{"compound": "a-Ta₂O₅", "system": "Cd-on-Ta substitution (CdTa), mean over sites", "method": "DFT-HSE06", "remark": "this method missed its lab check; a learned potential made the glass; only 2 of 6 sites gave a value", "vertical level above valence band (charge -3 to -2) [eV]": 0.44, "vertical level below conduction band (charge -3 to -2) [eV]": 4.43}
{"compound": "a-Ga₂O₃", "system": "Ga vacancy (VGa), mean over sites", "method": "DFT-HSE06", "remark": "this method missed its lab check; a learned potential made the glass; only 3 of 6 sites gave a value", "vertical level above valence band (charge -3 to -2) [eV]": 0.70, "vertical level below conduction band (charge -3 to -2) [eV]": 3.04}
{"compound": "a-Si₃N₄", "system": "Ca-on-Si substitution (CaSi), mean over sites", "method": "DFT-HSE06", "remark": "this method missed its lab check in oxides; a learned potential made the glass; only 1 of 6 sites gave a value", "vertical level above valence band (charge -2 to -1) [eV]": 0.82, "vertical level below conduction band (charge -2 to -1) [eV]": 3.66}
{"compound": "a-SiO₂", "system": "interstitial Mg atom (Mgᵢ), mean over sites", "method": "DFT-HSE06", "remark": "this method missed its lab check; a learned potential made the glass; HSE06 spreads holes too much in silica", "vertical level above valence band (charge +2 to +1) [eV]": 5.66, "vertical level below conduction band (charge +2 to +1) [eV]": 1.84, "vertical level above valence band (charge +1 to +2) [eV]": 2.28, "vertical level below conduction band (charge +1 to +2) [eV]": 5.21, "vertical level above valence band (charge +1 to 0) [eV]": 6.37, "vertical level below conduction band (charge +1 to 0) [eV]": 1.13}
{"compound": "a-Si₄N₂O₅", "system": "N interstitial (Nᵢ), mean over sites", "method": "DFT-HSE06", "remark": "this method missed its lab check in oxides; a learned potential made the glass; HSE06 spreads holes too much in silica", "vertical level above valence band (charge +1 to 0) [eV]": 2.95, "vertical level below conduction band (charge +1 to 0) [eV]": 2.50, "vertical level above valence band (charge 0 to -1) [eV]": 4.58, "vertical level below conduction band (charge 0 to -1) [eV]": 0.88, "vertical level above valence band (charge -1 to 0) [eV]": 1.31, "vertical level below conduction band (charge -1 to 0) [eV]": 4.11}
{"compound": "amorphous InGaZnO4", "system": "Ag on In's site, mean over sites", "method": "DFT-HSE06", "remark": "this method missed its lab check; a learned potential made the glass; often inside a band", "vertical level above valence band (charge 0 to -1) [eV]": 2.91, "vertical level below conduction band (charge 0 to -1) [eV]": -0.22, "vertical level above valence band (charge -1 to -2) [eV]": 3.38, "vertical level below conduction band (charge -1 to -2) [eV]": -0.69}
{"compound": "a-TeO₂", "system": "Ge-on-Te substitution (GeTe), mean over sites", "method": "DFT-HSE06", "remark": "this method missed its lab check; a learned potential made the glass; only 2 of 6 sites gave a value", "vertical level above valence band (charge -1 to 0) [eV]": 0.30, "vertical level below conduction band (charge -1 to 0) [eV]": 3.59, "vertical level above valence band (charge -1 to -2) [eV]": 3.30, "vertical level below conduction band (charge -1 to -2) [eV]": 0.59, "vertical level above valence band (charge -2 to -1) [eV]": 0.21, "vertical level below conduction band (charge -2 to -1) [eV]": 3.67}
{"compound": "a-La₂O₃", "system": "interstitial Co atom (Coᵢ), mean over sites", "method": "DFT-HSE06", "remark": "this method missed its lab check; a learned potential made the glass; only 2 of 5 sites gave a value", "vertical level above valence band (charge +2 to +1) [eV]": 4.32, "vertical level below conduction band (charge +2 to +1) [eV]": 0.43}
{"compound": "amorphous Al2SiO5", "system": "interstitial Ag, mean over sites", "method": "DFT-HSE06", "remark": "this method missed its lab check; a learned potential made the glass; HSE06 spreads holes too much in silica; only 3 of 6 sites gave a value", "vertical level above valence band (charge +2 to +1) [eV]": 1.52, "vertical level below conduction band (charge +2 to +1) [eV]": 4.15}
{"compound": "a-HfSiO₄", "system": "Fe-on-Si substitution (FeSi), mean over sites", "method": "DFT-HSE06", "remark": "this method missed its lab check; a learned potential made the glass", "vertical level above valence band (charge -1 to -2) [eV]": 5.62, "vertical level below conduction band (charge -1 to -2) [eV]": 0.32, "vertical level above valence band (charge -2 to -1) [eV]": 2.63, "vertical level below conduction band (charge -2 to -1) [eV]": 3.31, "vertical level above valence band (charge -3 to -2) [eV]": 4.22, "vertical level below conduction band (charge -3 to -2) [eV]": 1.74}
{"compound": "a-ZrSiO₄", "system": "W-on-Zr substitution (WZr), mean over sites", "method": "DFT-HSE06", "remark": "this method missed its lab check; a learned potential made the glass", "vertical level above valence band (charge 0 to +1) [eV]": 2.33, "vertical level below conduction band (charge 0 to +1) [eV]": 3.24, "vertical level above valence band (charge -1 to 0) [eV]": 3.07, "vertical level below conduction band (charge -1 to 0) [eV]": 2.50}
{"compound": "a-ZrO₂", "system": "interstitial Ag atom (Agᵢ), mean over sites", "method": "DFT-HSE06", "remark": "this method missed its lab check; a learned potential made the glass; often inside a band", "vertical level above valence band (charge +2 to +3) [eV]": -0.32, "vertical level below conduction band (charge +2 to +3) [eV]": 5.60, "vertical level above valence band (charge +1 to +2) [eV]": 0.01, "vertical level below conduction band (charge +1 to +2) [eV]": 5.25}